La4SbP3 (space group Pm-3m) was studied in WC (remark: doubtful: it includes the strain energy of another functional's geometry), where its mixing energy relative to LaP and LaSb in the Fm-3m structure equals 73.34 meV per atom.